2H-MoS2 (P63/mmc), Cl on S's site next to a vacancy of S by r2SCAN (remark: Cl_S–v_S(+1) has its parts in two layers) -> (0/+1) defect level above the top of the valence band 0.12 eV
Be1 S5 Zn4 (I-4m2), S interstitial (S_{i}) by HSE06 -> (+1/+2) defect level above the top of the valence band 0.54 eV, (+1/+2) defect level below the bottom of the conduction band 3.22 eV, (0/+1) defect level above the top of the valence band 1.15 eV, (0/+1) defect level below the bottom of the conduction band 2.61 eV, (−1/0) defect level above the top of the valence band 3.05 eV, (−1/0) defect level below the bottom of the conduction band 0.70 eV